## HfMoS₂Te₂ (space group P3̄m1, no. 164)
optB88-vdW results
remark: doubtful: it relaxed to a cell whose proportions differ from the given one's by over 8%
magnetic moment per atom: 0.00 μB/atom

## LuO₄W (space group P2/c, no. 13)
r2SCAN+U results
magnetic moment per atom: 0.00 μB/atom

## CoFe₄Ni₁₅ (space group P4/mmm, no. 123), -3% uniaxial strain along [110]
HISS results
magnetic moment per atom: 1.39 μB/atom

## Re3Fe3Ga2 (space group Pmmm)
DFT-PBEsol results
magnetic moment per atom: 0.75 μB/atom

## HfO₇Ta₂ (space group C2/c, no. 15)
r2SCAN+rVV10 results
magnetic moment per atom: 0.00 μB/atom

## Au₂Ni₃PdZn₂ (space group Fmmm, no. 69)
DFT-r2SCAN results
magnetic moment per atom: 0.16 μB/atom

## Co₅P₂Y₂ (space group P4/mmm, no. 123), +3% biaxial strain in the (001) plane
DFT-r2SCAN results
magnetic moment per atom: 0.37 μB/atom

## Fe2AlGe (space group I4/mmm)
DFT-r2SCAN results
magnetic moment per atom: 0.00 μB/atom